Calculated properties

Compound, Space group, Case, Method, Remark, Result
Ba₂ZrO₄, Pbam, -, r2SCAN, -, net magnetization 0.00 Bohr magnetons per atom
Ti8MnGe2, Immm, -, r2SCAN, -, logarithmic derivative of the magnetic moment with respect to volume 3.95; B 122 GPa
C₅H₇Cl₃O, P2₁/c, -, r2SCAN+rVV10, -, electron effective mass along [100] 1.9 m0; m_e* along b 12 m0; m_e* (⊥ ab) 12 m0
NiAs-type ScTe, -, "substitutional Nb impurity at the Sc site, sublattice concentration 1/24", r2SCAN, -, substitution energy E_sub 2.64 eV
Cs3VO(CO3)(O2)2, Cm, -, r2SCAN, -, dE_g/dP 25.2 meV/GPa; calculated change in band gap per unit volumetric strain -0.64 eV; calculated hydrostatic deformation potential of the lowest direct gap (dE/d ln V) -0.73 eV; B 25.4 GPa
Pt2SnS6, C2/m, Sb on Sn's site, r2SCAN+rVV10 with HSE06 band edges, -, (+1/0) charge transition level above the VBM 1.38 eV; (+1/0) charge transition level below the CBM 0.55 eV; (0/−1) charge transition level above the VBM 1.79 eV; (0/−1) charge transition level below the CBM 0.14 eV
ZnAl2SiN4, Imma, -, r2SCAN, -, crystal density 3.94 g/cc; decomposition energy (negative if stable) 77 meV atom⁻¹; atomization energy per atom 5.28 eV per atom
BaAg₂GeTeS₃, P1, -, r2SCAN, signs depend on the cell's orientation, NLO coefficient d12 10.6 pm/V; NLO coefficient d16 -3.55 pm/V; NLO coefficient d14 -2.97 pm/V; NLO coefficient d13 1.09 pm/V
CeIrAl, Pnma, "neutral Ir vacancy, Ir-rich", r2SCAN, -, formation energy without structural relaxation 2.93 eV; variation of the total magnetic moment 0.9 μ_B
"crystalline Mo₃NbC₄ on a-ZrO₂, interfacial oxygen 2 nm⁻²", -, -, r2SCAN with HSE06 band edges, a learned potential made the glass; doubtful, hole injection barrier 3.836 eV
Tl₃CuF₆, R-3m, -, HSE06, -, calculated minimum direct energy gap 1.75 eV; calculated SOC-corrected band gap 1.73 eV
TiTa₂SiC₄, P3m1, -, SevenNet-0 (machine-learned potential), -, ΔE_f -0.19 eV per atom
SrBi₂O₄, R-3m, "ε_[11-20] = +4.5%, uniaxial", r2SCAN+D3(BJ), doubtful: this method may have relaxed the cell to another structure than the given one, lowest q = 0 optical phonon frequency ν_opt (minus sign if imaginary) 46.85 1/cm
ordered CrTeBr₀.₅Cl₀.₅, Pmm2, -, r2SCAN+rVV10, -, rms atomic displacement of chromium per Cartesian direction at 298 K 0.094 Å; rms atomic displacement of tellurium per Cartesian direction at 298 K 0.093 Å; rms atomic displacement of bromine per Cartesian direction at 298 K 0.123 Å; rms atomic displacement of chlorine per Cartesian direction at 298 K 0.121 Å
YCo₂B₂C, I4/mmm, -, r2SCAN, -, Y 4d partial density of states at the Fermi level per eV per Y atom 0.20; Co 3d partial density of states at the Fermi level per eV per Co atom 0.88; B 2p partial density of states at the Fermi level per eV per B atom 0.086; C 2p partial density of states at the Fermi level per eV per C atom 0.13
Ca4CdF10, R-3m, -, r2SCAN, -, mean atomic volume 13.3 Å³/atom
Nb2V4O9, Cc, -, r2SCAN, the magnetic order is undecided, net magnetization 0.00 Bohr magnetons per atom
SiN2, Pa-3, -2% uniaxial strain along [111], SevenNet-l3i5 (machine-learned potential), -, "ΔE vs. the undeformed cell 5.966 meV atom⁻¹; uniaxial stress (+ tensile, − compressive) -12.57 GPa"
Hg3CdSeTe3, Pmm2, -, Stillinger-Weber (force field), -, lowest q = 0 optical phonon frequency ν_opt (minus sign if imaginary) 40.77 1/cm
amorphous Ti₀.₉₂La₀.₀₈O₁.₉₆, -, -, r2SCAN+rVV10, a learned potential made the glass, harmonic c_V at 100 K 0.228 J/(g K); harmonic c_V at 150 K 0.368 J/(g K); harmonic c_V at 200 K 0.480 J/(g K); harmonic c_V at 250 K 0.565 J/(g K); harmonic c_V at 300 K 0.627 J/(g K); harmonic c_V at 400 K 0.707 J/(g K)
Rb2AmO4, I4/mmm, -, r2SCAN, -, calculated minimum direct energy gap 0.72 eV; calculated SOC-corrected band gap 0.31 eV
Rb2U3O8(IO3)4, P-1, -, r2SCAN, -, ⟨q_Bader⟩(Rb) 0.91 e; ⟨q_Bader⟩(U) 3.06 e; ⟨q_Bader⟩(I) 2.72 e; ⟨q_Bader⟩(O) -1.09 e
Er₂O₂(CN₂), P-3m1, electrons as charge carriers, r2SCAN + SOC, -, peak thermoelectric power factor per relaxation time at 300 K for a thermopower magnitude of 100 μV/K or more 3.7 ×10¹⁰ W/(m K² s); peak thermoelectric power factor per relaxation time at 600 K for a thermopower magnitude of 100 μV/K or more 11 ×10¹⁰ W/(m K² s)
SnF₃(111)/KPrO₂(0001) interface, -, -, r2SCAN+rVV10 with HSE06 band edges, 4f levels left out, valence band offset (film relative to the substrate) -0.648 eV; conduction band offset (film relative to the substrate) -1.70 eV
Zn11GaSn, C2/m, -, r2SCAN, -, interband contribution to ε_2 at 0.5 eV 226; interband contribution to ε_2 at 0.75 eV 170; interband contribution to ε_2 at 1 eV 122; interband contribution to ε_2 at 1.25 eV 88; interband contribution to ε_2 at 1.5 eV 53; interband contribution to ε_2 at 2 eV 24
ordered Ga₀.₅Al₁.₅BP₃, C2, "neutral Al vacancy (site 1 of 3), 36 atoms per supercell, pure elements as reference", r2SCAN+SOC, doubtful: it includes the strain energy of another functional's geometry, defect formation enthalpy ΔH_f 3.79 eV
V3CAs, Cmcm, (010) surface, r2SCAN+rVV10, -, surface energy γ 1.98 J m⁻²
Sc3Si5, P-62m, -, r2SCAN, -, electron-phonon coupling parameter λ_ep 0.51; Σλ_ν/λ for the three lowest phonon branches (ν = 1–3) 30 %; T_c 2.0 K; anisotropic T_c 2.4 K; critical temperature T_c estimated with McMillan's equation 2.3 K; critical temperature T_c estimated with the Allen–Dynes equation 2.3 K
AlGeTe₃, -, "neutral Ge vacancy in a sheet, periodic cell with 40 atoms", PBEsol, -, electron work function 5.35 eV
CaBi2RuO6, C2, -, r2SCAN, -, elastic stiffness C46 -26.9 GPa
ordered Cd₀.₆Hg₀.₄S₀.₆Se₀.₄, R3m, -, PBEsol, -, lowest q = 0 optical phonon frequency ν_opt (minus sign if imaginary) 18.23 1/cm; lattice thermal conductivity perpendicular to the c axis at 300 K 1.951 W m⁻¹ K⁻¹
FePd₆Pt, P4/mmm, -, OFR2, -, electronic DOS in a window of about ±0.2 eV centered on the Fermi energy 1.133 states/eV per atom; degree of spin polarisation around E_F -22.30 %; highest spin moment of any atom 3.328 μ_B